Calculated properties

Compound & Symmetry & System & Method & Remark & Maximum power factor divided by relaxation time at 300 K [×10¹⁰ W/(m K² s)] & Maximum power factor divided by relaxation time at 600 K [×10¹⁰ W/(m K² s)] & Maximum power factor divided by relaxation time at 900 K [×10¹⁰ W/(m K² s)] \\
\hline
Sr₂Cu₂S₃ & C2/m, no. 12 & free holes & r2SCAN + SOC & The undoped crystal's own electrons and holes change the coefficient by 10 μV/K or more up to 10¹⁸ per cm³ at 900 K, and the second set's often at heavier doping and lower temperature too. Those values hang on the gap, and on giving electrons and holes the same relaxation time. r2SCAN usually makes a gap too narrow. HSE06 gives these bands a gap of 1.84 eV & 15 & 35 & 50 \\
Hf₂N₂Se & P6₃/mmc, no. 194 & mobile electrons & r2SCAN + SOC & The undoped crystal's own electrons and holes change the coefficient by 10 μV/K or more up to 10¹⁸ per cm³ at 900 K, and the second set's often at heavier doping and lower temperature too. Those values hang on the gap, and on giving electrons and holes the same relaxation time. r2SCAN usually makes a gap too narrow & 6.0 & 15 & 25 \\
Sr3SnSe4 & P4/mmm & electrons & HSE06 + SOC & - & 8.5 & 16 & 34 \\
Ba₂In₂O₅ & Ima2, no. 46 & mobile electrons & HSE06 + SOC & - & 2.2 & 6.1 & 11 \\